| formula | space group | theory | result |
|---|---|---|---|
| Zr2MnAl3 | R-3m | r2SCAN | product of resistivity and electron mean free path along the least favourable axis 32.4 ×10⁻¹⁶ Ω m² |
| CaLaPt4In2 | P-6m2 | r2SCAN | product of resistivity and electron mean free path along the least favourable axis 19.2 ×10⁻¹⁶ Ω m² |
| Ta2Si | I4/mcm | r2SCAN | product of resistivity and electron mean free path along the least favourable axis 18.3 ×10⁻¹⁶ Ω m² |
| LaCo2Ru | R-3m | r2SCAN | product of resistivity and electron mean free path along the least favourable axis 77.1 ×10⁻¹⁶ Ω m² |
| La8Sb3PTe4 | R-3m | r2SCAN+rVV10 | product of resistivity and electron mean free path along the least favourable axis 30.4 ×10⁻¹⁶ Ω m² |
| LuCr2Si2 | I4/mmm | r2SCAN | product of resistivity and electron mean free path along the least favourable axis 26.0 ×10⁻¹⁶ Ω m² |
| Sc2PdSi3 | Cm | r2SCAN | product of resistivity and electron mean free path along the least favourable axis 33.8 ×10⁻¹⁶ Ω m² |
| Eu2VSbO7 | Ima2 | r2SCAN | product of resistivity and electron mean free path along the least favourable axis 131 ×10⁻¹⁶ Ω m²; transport spin polarization 100 % |
| ScHfZrCu | P4mm | r2SCAN | product of resistivity and electron mean free path along the least favourable axis 20.8 ×10⁻¹⁶ Ω m² |
| SrLa3Bi4 | P2/c | r2SCAN+rVV10 | product of resistivity and electron mean free path along the least favourable axis 40.8 ×10⁻¹⁶ Ω m² |
| PdAu3Zn8 | P1 | r2SCAN | product of resistivity and electron mean free path along the least favourable axis 16.7 ×10⁻¹⁶ Ω m² |
| Ni3AuP8 | R-3 | r2SCAN | product of resistivity and electron mean free path along the least favourable axis 23.2 ×10⁻¹⁶ Ω m² |
| Ba4SrAg5 | P4/mmm | r2SCAN | product of resistivity and electron mean free path along the least favourable axis 17.9 ×10⁻¹⁶ Ω m² |
| Hf4Zn3Al | Pmm2 | r2SCAN | product of resistivity and electron mean free path along the least favourable axis 35.1 ×10⁻¹⁶ Ω m² |
| V4GaGeN2 | P-6m2 | r2SCAN | product of resistivity and electron mean free path along the least favourable axis 34.4 ×10⁻¹⁶ Ω m²; transport spin polarization -14 % |
| SrCrN3 | Cmcm | r2SCAN | product of resistivity and electron mean free path along the least favourable axis 240 ×10⁻¹⁶ Ω m²; transport spin polarization 55 % |